Computed values

formula	symmetry	case	method	result
cubic Mg<sub>3</sub>As<sub>2</sub>	Ia-3	at 600 K	r2SCAN	cubic-to-harmonic force ratio in percent at classical thermal displacements 28
monoclinic Ba<sub>3</sub>Si<sub>4</sub>P<sub>6</sub>	P2<sub>1</sub>/m	at 600 K	r2SCAN	cubic-to-harmonic force ratio in percent at classical thermal displacements 24; four-phonon share of heat-carrying phonon scattering in per cent 23; percentage of lattice thermal conductivity from wave-like tunnelling 31